DFT results

Mn2AlB2 MAB phase (Cmmm) was studied in HSE06 hybrid DFT, where its unit cell volume equals 87.93 Å³ and its number of formula units Z equals 2.

PtSbSe (P213) was studied in r2SCAN meta-GGA, where its unit cell volume equals 261.1 Å³, its number of formula units Z equals 4 and its volume per atom equals 21.76 Å³.

Within r2SCAN meta-GGA, Ta₃NbW (C2/m, no. 12) is found to have a unit cell volume (Z = 4) of 350.0 Å³.

Within MACE-MPA-0+D3(BJ) (machine-learned potential), CsRbH4P2 (Pm) (remark: doubtful: it relaxed to a cell whose proportions differ from the given one's by over 8%) is found to have a unit cell volume of 175.8 Å³ and a number of atoms in the cell of 8.

CaTi₂SnO₆ (Amm2, no. 38) was studied in HSE06 hybrid DFT, where its unit cell volume (20 atoms) equals 258.0 Å³ and its volume per atom equals 12.90 Å³.

Sb₃Al₃N₂As₄ (P3m1, no. 156) was studied in r2SCAN meta-GGA, where its unit cell volume (12 atoms) equals 270.1 Å³.

Within r2SCAN meta-GGA, ScHfB₄ (Pmmm, no. 47) is found to have a unit cell volume of 59.64 Å³ and a number of atoms in the cell of 6.

Within r²SCAN+rVV10, La2PbI2 (R-3m) is found to have a unit cell volume (hexagonal axes) of 609.1 Å³ and a number of atoms in the cell of 15.

AgHoO2 (R-3m) was studied in SevenNet-0 (machine-learned potential) (remark: not the ground state), where its unit cell volume (hexagonal axes) equals 173.9 Å³, its number of formula units Z equals 3 and its volume per atom equals 14.49 Å³.

Within r2SCAN meta-GGA, Ag₃Au₁₂Al (P4/mmm, no. 123) is found to have a unit cell volume of 276.0 Å³ and a number of atoms in the cell of 16.

Within HSE06 hybrid DFT, RuPt (Pm3̄m, no. 221) is found to have a unit cell volume of 29.00 Å³ and a number of atoms in the cell of 2.

Within PBE+U, GdIr₂Si (Pnma, no. 62) is found to have a unit cell volume of 276.0 Å³, a number of formula units Z of 4 and a volume per atom of 17.25 Å³.

Fe₃Co₃Zn₂C₂ (P4mm, no. 99) was studied in PET-OMat-S (machine-learned potential), where its unit cell volume equals 105.4 Å³ and its number of formula units Z equals 1.

Sc₂Os₁₂P₇ (P6̄, no. 174) was studied in r2SCAN meta-GGA, where its unit cell volume (Z = 1) equals 298.2 Å³.

CoMnO₃(OH) (Pc, no. 7) was studied in r²SCAN+rVV10, where its unit cell volume equals 108.6 Å³ and its number of atoms in the cell equals 14.

Within MACE-MPA-0 (machine-learned potential), ZrCrN₂ (P6̄m2, no. 187) is found to have a unit cell volume of 41.02 Å³, a number of atoms in the cell of 4 and a volume per atom of 10.26 Å³.

CsTiTeSe (Pmm2, no. 25) was studied in MACE-MPA-0 (machine-learned potential), where its unit cell volume equals 165.8 Å³ and its number of atoms in the cell equals 4.

YNi₂CAs (Cmcm, no. 63) was studied in DFT (PBE), where its unit cell volume (20 atoms) equals 280.4 Å³.

Within B3LYP, russellite bismuth tungstate is found to have a unit cell volume (Z = 4) of 537.1 Å³.

Within SevenNet-l3i5 (machine-learned potential), RuAl₂ (I4/mmm, no. 139) is found to have a unit cell volume (Z = 2) of 84.44 Å³ and a volume per atom of 14.07 Å³.

Within MACE-MPA-0 (machine-learned potential), UNi₄Pt (R3m, no. 160) is found to have a unit cell volume (hexagonal axes, Z = 3) of 256.8 Å³.

CrAuSe₄ (P2/m, no. 10) was studied in DFT (PBEsol), where its unit cell volume equals 127.5 Å³, its number of atoms in the cell equals 6 and its volume per atom equals 21.25 Å³.

Within r2SCAN meta-GGA, niobium diarsenide (C2/m, no. 12) is found to have a unit cell volume (12 atoms) of 218.3 Å³.

Within PET-OMat-S (machine-learned potential), MoTa₂Se₄ (C2/m, no. 12) is found to have a unit cell volume of 273.2 Å³ and a number of formula units Z of 2.

Within r2SCAN meta-GGA, CaAg₄MgO₄ (P1̄, no. 2) is found to have a unit cell volume of 309.0 Å³ and a number of formula units Z of 2.

EuCd (Pm-3m) was studied in r2SCAN meta-GGA, where its unit cell volume equals 59.64 Å³ and its number of formula units Z equals 1.

Ca₆BiPbN₂ (Fm3̄m, no. 225) was studied in DFT-LDA, where its unit cell volume equals 887.6 Å³ and its number of formula units Z equals 4.

Within rVV10, GeBi₃InTe₇ (P3m1, no. 156) is found to have a unit cell volume of 408.9 Å³, a number of formula units Z of 1 and a volume per atom of 34.07 Å³.

Within DFT (PBEsol), YLuAl₂O₆ (I4̄2m, no. 121) is found to have a unit cell volume of 199.0 Å³ and a number of formula units Z of 2.

TaInS₂ (P6̄m2, no. 187) was studied in PET-OMAD-S (machine-learned potential), where its unit cell volume (4 atoms) equals 80.50 Å³.

Sc₂Ru₅AlSi₂ (P4/mbm, no. 127) was studied in r2SCAN meta-GGA, where its unit cell volume equals 295.4 Å³ and its number of atoms in the cell equals 20.

Ta₃FeAl₂C (Fd3̄m, no. 227) was studied in DFT (PBE), where its unit cell volume equals 1557 Å³ and its number of formula units Z equals 16.